First-principles data

Sr3In2Si4 [C2/m] | DFT-r2SCAN | unit-cell volume: 463.3 Å³ | number of formula units Z: 2
MgO2Sn [P4mm] | SevenNet-l3i5+D3(BJ) (machine-learned potential) | unit-cell volume: 66.53 Å³ | number of atoms in the cell: 4
TlLa3O6 [Ia-3] | DFT-r2SCAN | unit-cell volume (Z = 8): 1411 Å³
IrZn4 [I4/m] | DFT-PBEsol | unit-cell volume (10 atoms): 135.9 Å³
HfPt3Ti [Cmcm] | MACE-MPA-0 (machine-learned potential) | unit-cell volume (20 atoms): 339.6 Å³
Cd3HgSe4 [R3m] | r2SCAN0 | unit-cell volume (hexagonal axes): 686.2 Å³ | number of formula units Z: 3
KLiNb2O6 [R3] | DFT-PBEsol | unit-cell volume (hexagonal axes): 370.7 Å³ | number of formula units Z: 3 | volume per atom: 12.36 Å³
Nb2O8SnZn [C2/c] | DFT-r2SCAN | unit-cell volume: 549.1 Å³ | number of formula units Z: 4 | volume per atom: 11.44 Å³
Hf2S6Ti [C2/m] | PET-OMat-S+D3(BJ) (machine-learned potential) | unit-cell volume (Z = 2): 369.6 Å³
hexagonal CaH2 | r2SCAN+rVV10 | unit-cell volume (Z = 2): 65.82 Å³
Hf2N4VZr [Pmmm] | r2SCAN+D3(BJ) | unit-cell volume: 89.23 Å³ | number of atoms in the cell: 8 | volume per atom: 11.15 Å³
MnNb2O3 [P4/mmm] | DFT-PBEsol | unit-cell volume (6 atoms): 69.30 Å³ | volume per atom: 11.55 Å³
Ga2MgS2Te2 [C2] | BEEF-vdW | unit-cell volume: 395.4 Å³ | number of formula units Z: 2 | volume per atom: 28.25 Å³
Mo6Ta [R-3m] | HISS | unit-cell volume (hexagonal axes): 329.1 Å³ | number of atoms in the cell: 21 | volume per atom: 15.67 Å³
N2TiW [P-3m1] | DFT-PBEsol | unit-cell volume (4 atoms): 38.75 Å³
N4Nb3V [P-6m2] | AM05 | unit-cell volume: 79.30 Å³ | number of formula units Z: 1
C28H14I2N4 [P-1] | r2SCAN+D3(BJ) | unit-cell volume: 532.4 Å³ | number of atoms in the cell: 48
AsGaInN [R3m] | DFT-r2SCAN | unit-cell volume (hexagonal axes, Z = 6): 457.9 Å³
Cs2YAcO4 [P3m1] | DFT-PBEsol | unit-cell volume: 160.5 Å³ | number of formula units Z: 1
Al2HfPbSe6 [R-3] | LAK | unit-cell volume (hexagonal axes, Z = 3): 825.6 Å³ | volume per atom: 27.52 Å³
As7BiO12 [P1] | SevenNet-l3i5+D3(BJ) (machine-learned potential) | unit-cell volume: 295.0 Å³ | number of atoms in the cell: 20 | volume per atom: 14.75 Å³
In2N7Sc5 [R-3m] | PET-OMat-S (machine-learned potential) | unit-cell volume (hexagonal axes, 42 atoms): 502.0 Å³
AlSb [P42/mnm] | DFT (LDA) | unit-cell volume (Z = 4): 242.4 Å³
AlB3N4 [P-43m] | DFT (LDA) | unit-cell volume: 54.60 Å³ | number of atoms in the cell: 8